Simulation summary

| Formula | Space group | Case | Functional | Remark | Result |
|---|---|---|---|---|---|
| corundum-type In2O3 | R-3c | Zr on In's site, in the growth that favours it most | r²SCAN with HSE06 band edges | Its formation energy is below zero at every Fermi level, so either the crystal takes up this defect in bulk, or a competing phase that would limit it isn't listed | formation energy with Fermi level at valence band top (charge +1) -2.91 eV; formation energy with Fermi level at valence band top (charge 0) -0.19 eV |
| Cs₃FI₂ | P3̄m1 | - | HSE06+BSE | - | refractive index at 589 nm with excitons 1.851 |